Computed values

[r2SCAN] hexagonal BaCaPd₄Sn₂ in P6̄m2, no. 187: C_abs/V of a small sphere in water (400–700 nm) = 33 μm²/μm³, C_abs/V of a small sphere in water (700–1350 nm) = 6.0 μm²/μm³
[r2SCAN] orthorhombic CaCu₅Ga₂ in Immm, no. 71: C_abs/V of a small sphere in water (400–700 nm) = 28 μm²/μm³, C_abs/V of a small sphere in water (700–1350 nm) = 2.5 μm²/μm³
[r2SCAN+rVV10] monoclinic KTlTe₅ in Cm, no. 8: C_abs/V of a small sphere in water (400–700 nm) = 15 μm²/μm³, C_abs/V of a small sphere in water (700–1350 nm) = 3.0 μm²/μm³
[r2SCAN] orthorhombic CeMnH₅ in Cmcm, no. 63: C_abs/V of a small sphere in water (400–700 nm) = 9.8 μm²/μm³, C_abs/V of a small sphere in water (700–1350 nm) = 9.5 μm²/μm³
[r2SCAN] Cr2IrAl2B2 in Cmmm: C_abs/V of a small sphere in water (400–700 nm) = 12 μm²/μm³, C_abs/V of a small sphere in water (700–1350 nm) = 4.1 μm²/μm³
[r2SCAN] monoclinic IrCu₂Ga₈ in C2/m, no. 12: C_abs/V of a small sphere in water (400–700 nm) = 11 μm²/μm³, C_abs/V of a small sphere in water (700–1350 nm) = 3.1 μm²/μm³
[r2SCAN] tetragonal LiSi in I4₁/a, no. 88: C_abs/V of a small sphere in water (400–700 nm) = 9.4 μm²/μm³, C_abs/V of a small sphere in water (700–1350 nm) = 1.7 μm²/μm³
[r2SCAN] Ca3Ni4Cu4 in I-43m: C_abs/V of a small sphere in water (400–700 nm) = 22 μm²/μm³, C_abs/V of a small sphere in water (700–1350 nm) = 4.3 μm²/μm³